Calculated properties

DFT (r2SCAN) run on Zn2SeS (R3m) finished: cell volume V (hexagonal axes, 12 atoms) = 253.2 Å³, volume per atom = 21.10 Å³
DFT (r2SCAN) run on ThPtSi (P-6m2) finished: volume of the unit cell = 63.84 Å³, number of atoms in the cell = 3, volume per atom = 21.28 Å³
MACE-MPA-0 (machine-learned potential) run on Ga3AsSb2 (Imm2) finished: cell volume V = 332.5 Å³, number of atoms in the cell = 12, volume per atom = 27.71 Å³
MS-PBEl run on CrMo4 (R-3m) finished: volume of the unit cell (hexagonal axes, Z = 3) = 222.4 Å³, volume per atom = 14.83 Å³
DFT (r2SCAN) run on Hf2Ta2CN3 (P3m1) finished: cell volume V = 89.83 Å³, number of atoms in the cell = 8
DFT (PBE) run on AlGaO3 (Cm) finished: unit-cell volume (20 atoms) = 206.1 Å³, volume per atom = 10.30 Å³
PET-OMat-S (machine-learned potential) run on KCoMnAs2 (I-4m2) finished: volume of the unit cell (10 atoms) = 206.5 Å³
PET-MAD-S 1.6 (machine-learned potential) run on Y2AuCuSb4 (P-4m2) finished: volume of the conventional unit cell (8 atoms) = 188.8 Å³, volume per atom = 23.60 Å³
DFT (r2SCAN) run on Sc3AlGeO8 (Cm) finished: cell volume = 293.4 Å³, number of formula units Z = 2, volume per atom = 11.28 Å³
PET-OMat-S (machine-learned potential) run on PbHgSSe (P4/mmm) finished: conventional cell volume (4 atoms) = 104.2 Å³, volume per atom = 26.05 Å³
DFT (r2SCAN) run on Zr2MoSi2 (P4/mbm) finished: volume of the conventional unit cell = 171.2 Å³, number of formula units Z = 2
B3LYP run on Ru2TiGe (Fm-3m) finished: cell volume (16 atoms) = 225.9 Å³
AM05 run on Ni3Sn (I4/mmm) finished: unit cell volume = 99.17 Å³, number of atoms in the cell = 8
DFT (r2SCAN) run on Ca3Sn5 (Cmcm) finished: volume of the conventional unit cell = 905.9 Å³, number of atoms in the cell = 32, volume per atom = 28.31 Å³
DFT (r2SCAN) run on Ga2Al4AsSb5 (P3m1) finished: cell volume V (Z = 1) = 338.1 Å³
PET-OMat-S (machine-learned potential) run on SnSeTe (C2/m) (remark: doubtful: it relaxed to a cell whose proportions differ from the given one's by over 8%) finished: unit cell volume = 383.9 Å³, number of atoms in the cell = 12
SevenNet-0 (machine-learned potential) run on Au6InSb (I4/mmm) finished: unit-cell volume (Z = 2) = 323.5 Å³, volume per atom = 20.22 Å³
r²SCAN+D3(BJ) run on HP1-silicon(IV) sulfide (P21/c) finished: unit cell volume (12 atoms) = 273.8 Å³
DFT (r2SCAN) run on BiIrS (P213) finished: unit cell volume = 236.6 Å³, number of formula units Z = 4
hybrid DFT (HSE06) run on V7Pt (I4/mmm) finished: unit cell volume = 209.9 Å³, number of atoms in the cell = 16
DFT (PBEsol) run on YScTi2O6 (P-3m1) finished: conventional cell volume (Z = 1) = 119.3 Å³
DFT (r2SCAN) run on Ti5VFe4 (P4/mmm) finished: volume of the conventional unit cell = 132.9 Å³, number of formula units Z = 1
DFT (r2SCAN) run on HfNi3H4 (R3m) finished: cell volume (hexagonal axes) = 957.6 Å³, number of formula units Z = 15
optB88-vdW run on Ga (elemental gallium) (Cmcm) finished: unit-cell volume (4 atoms) = 79.89 Å³
r²SCAN+rVV10 run on YAgTa2Te6 (P-1) finished: volume of the conventional unit cell = 1725 Å³, number of atoms in the cell = 60
DFT (PBEsol) run on NaGaSe2 (I4/mcm) finished: cell volume (16 atoms) = 359.7 Å³
DFT (r2SCAN) run on SnTe (R3m) finished: unit cell volume (hexagonal axes) = 197.2 Å³, number of formula units Z = 3
DFT (r2SCAN) run on SiC2 (silicon dicarbide) (Pna21) finished: conventional cell volume (Z = 4) = 110.6 Å³
DFT (r2SCAN) run on RbK2Tl3I6 (C2/m) finished: conventional cell volume (Z = 2) = 1089 Å³
r²SCAN+rVV10 run on V2FeBeP2 (P-4m2) finished: cell volume = 65.40 Å³, number of formula units Z = 1
DFT (PBEsol) run on chalcopyrite magnesium silicon nitride finished: unit cell volume (16 atoms) = 170.0 Å³, volume per atom = 10.62 Å³
DFT (r2SCAN) run on K3OsNb2O9 (Cmcm) finished: volume of the unit cell (Z = 4) = 745.8 Å³